Simulation summary

| crystal | method | remark | result |
|---|---|---|---|
| bilayer with MoS2 on top of GaSe | HSE06 with r2SCAN's spin-orbit shift | - | computed bandgap of GaSe 2.98 eV; computed bandgap of MoS2 2.07 eV |
| BiOBr on ZrSe3 | HSE06 with r2SCAN's spin-orbit shift | - | computed bandgap of ZrSe3 1.22 eV; computed bandgap of BiOBr 3.08 eV |
| bilayer with GeH on top of SiH | HSE06 with r2SCAN's spin-orbit shift | - | computed bandgap of SiH 2.91 eV; computed bandgap of GeH 1.95 eV |
| bilayer with WSeTe on top of PtTeS | HSE06 with r2SCAN's spin-orbit shift | unreliable, as it has next to no gap | computed bandgap of PtTeS 1.23 eV; computed bandgap of WSeTe 1.49 eV |
| bilayer with PtSSe on top of ZrSeS | HSE06 with r2SCAN's spin-orbit shift | - | computed bandgap of ZrSeS 1.38 eV; computed bandgap of PtSSe 2.11 eV |
| bilayer with CaI2 on top of GaS | HSE06 with r2SCAN's spin-orbit shift | - | computed bandgap of GaS 3.30 eV; computed bandgap of CaI2 4.65 eV |
| bilayer with BN on top of SnS2 | HSE06 with r2SCAN's spin-orbit shift | - | computed bandgap of SnS2 2.46 eV; computed bandgap of BN 5.65 eV |